C14H14Cl2N4Zn (space group No. 4) by r2SCAN+rVV10 → density of states effective mass for electrons 4.2 mₑ, effective density of states in the conduction band at 300 K 2.2e+20 cm^-3, energy of the next conduction band above the lowest one 0.00 eV, mh* 7.5 mₑ, valence-band density-of-states effective mass 8.1 mₑ, effective DOS Nv (T = 300 K) 5.8e+20 cm^-3
amorphous Si71H19O10 at 2.207 g/cm³ by r2SCAN with HSE06's shift (remark: a learned potential made the glass; this method failed a lab check: refractive index) → refractive index at 633 nm 3.550
MnRuRh6 (space group P4/mmm) by DFT (r2SCAN) → logarithmic volume derivative of the magnetic moment 0.67, incompressibility K 253 GPa
L12 Cu3Al by DFT (r2SCAN) → calculated bandgap 0.00 eV
CaAu7Zn5 (space group Imm2) by DFT (r2SCAN) → principal EFG component Vzz at the Ca site 0.55 ×10²¹ V/m², asymmetry parameter η of the Ca EFG tensor 0.75, magnitude of CQ(Ca) 0.541 MHz, highest ν_NQR(Ca) 0.109 MHz
MgZr2In5 (space group No. 55) by DFT (r2SCAN) → formation energy -0.34 eV/atom
CsYCdS3 (space group Cmcm) by r2SCAN+rVV10 → Cd–S nearest-neighbor distance 2.47 Å, Y–S nearest-neighbor distance 2.78 Å, Cs–S nearest-neighbor distance 3.49 Å
Sr2La2O5 (space group No. 64) by DFT (r2SCAN) → electron Fröhlich parameter αe 3.84, electron polaron stabilization energy 233 meV, polaronic electron mass 4.1 mₑ, mean longitudinal optical phonon energy 57 meV
non-crystalline Ge0.44Sb0.14Te0.13Se0.29 by r2SCAN with HSE06's shift (remark: a learned potential made the glass) → refractive index at 1550 nm 4.277
Ba3Pd2Sb4 (space group No. 12) by r2SCAN+rVV10 → C46 1.5 GPa
Ama2 Sr2GeSe4(100) with an I-42d ZnGeP2(110) overlayer by r2SCAN+rVV10 with HSE06 band edges → Ev(ZnGeP2) - Ev(Sr2GeSe4) 1.07 eV, Ec(ZnGeP2) - Ec(Sr2GeSe4) 0.31 eV
Y2ScIn3Se6 (space group C2/m) by r2SCAN+rVV10 → formation energy -1.45 eV/atom